vdW-DF3-opt2 gives Zr2BCl2 in R-3m, no. 166 a volume of the conventional unit cell (hexagonal axes) of 284.1 Å³ and a number of atoms in the cell of 15.

SevenNet-l3i5 (machine-learned potential) gives CeIrPt in Imma, no. 74 a volume of the conventional unit cell of 226.1 Å³ and a number of formula units Z of 4.